r2SCAN with HSE06 band edges run on gallium fluoride (space group R-3c), Cu interstitial defect (remark: further charges may be stable) finished: (+2/+1) CTL above the VBM = 3.73 eV, (+2/+1) CTL below the CBM = 4.02 eV
HSE06 run on monoclinic hafnium oxide (space group P2₁/c), complex of a substitutional Nb impurity at the Hf site and a substitutional Si impurity at the Hf site finished: (+2/+1) CTL above the VBM = 0.47 eV, (+2/+1) CTL below the CBM = 5.22 eV, (+1/0) CTL above the VBM = 4.06 eV, (+1/0) CTL below the CBM = 1.62 eV, (0/-1) CTL above the VBM = 4.40 eV, (0/-1) CTL below the CBM = 1.29 eV